Simulation summary

At the r2SCAN+rVV10 level, La₄N₂Br (space group R-3m) shows an energy above hull of 26 meV/atom, a cohesive energy of 5.43 eV/atom, a states at Fermi level of 0.50 per eV per atom, an unenhanced Sommerfeld coefficient of 8.19 mJ/(mol K²) and a density of 6.44 g/cm³.